monoclinic Au2ZnF8 (P21/c) by DFT (r2SCAN) => C11 64.8 GPa, C12 14.6 GPa, C13 21.3 GPa, C22 32.8 GPa, C23 13.9 GPa, C33 45.1 GPa
Pb4Cu(SO4)2(OH)6 (P-1) by r²SCAN+U => magnetization M 0.04 μB/atom
orthorhombic Nd2Ce2O7 (Cmcm) by DFT (r2SCAN) => self-trapping energy of the hole polaron 0.45 eV, ε_STH − ε_VBM 1.25 eV
monoclinic Cd2Cs2S3 (C2/m) by r²SCAN+rVV10 => electron density-of-states effective mass 0.30 m_0, effective density of states in the conduction band at 300 K 4.2e+18 cm^-3, CB1–CB2 separation 1.35 eV, hole effective mass mp* 1.6 m_0, hole density-of-states effective mass 3.4 m_0, effective density of states in the valence band at 300 K 1.6e+20 cm^-3
I-42d AgAlS2(101) on Fm-3m BaF2(110) by r²SCAN+rVV10 => work of separation 0.824 J/m2, shortest interfacial contact distance 1.71 Å, interface dipole potential 2.23 eV
monoclinic CdAg2SiSe3Te (Cm), under biaxial strain of -1.5% in the (100) plane by DD-PBE0 => theoretical E_gap 1.06 eV
hexagonal CuSrAs (P63/mmc), hole transport by HSE06 + SOC => absolute Seebeck coefficient S(T = 900 K) at doping level N = 1e+18 cm⁻³ 170 μV K⁻¹, absolute Seebeck coefficient S(T = 900 K) at doping level N = 1e+19 cm⁻³ 267 μV K⁻¹, absolute Seebeck coefficient S(T = 900 K) at doping level N = 1e+20 cm⁻³ 158 μV K⁻¹
rhombohedral Zn3Cd2S3Se2 (R3m) by DFT (r2SCAN) => average electron effective mass 0.15 m_0
tetragonal Sn2RbCs2Br7 (I4/mmm) by r²SCAN + SOC => spin-orbit-induced spin splitting in the valence band 0.00 meV, valence-band spin-splitting strength αv 0.00 eV Å, spin splitting ΔCB 0.00 meV, CB spin-splitting coefficient α 0.00 eV Å
cubic AgSrBaGe (F-43m) by DFT (r2SCAN) => interband contribution to ε2 at 3 eV 7.6, interband contribution to ε2 at 5 eV 5.3
monoclinic Mg3Ca3N4 (C2) by DFT (r2SCAN) => mean nearest-neighbour (NN) distance of calcium for a coordination number of 4 2.376 Å, mean nearest-neighbour (NN) distance of magnesium for a coordination number of 4 2.289 Å
Y3SbO3 (C2/m), electrons by HSE06 + SOC => absolute Seebeck coefficient S(T = 300 K) at doping level N = 1e+18 cm⁻³ -716 μV K⁻¹, absolute Seebeck coefficient S(T = 300 K) at doping level N = 1e+19 cm⁻³ -517 μV K⁻¹, absolute Seebeck coefficient S(T = 300 K) at doping level N = 1e+20 cm⁻³ -318 μV K⁻¹, absolute Seebeck coefficient S(T = 300 K) at doping level N = 1e+21 cm⁻³ -116 μV K⁻¹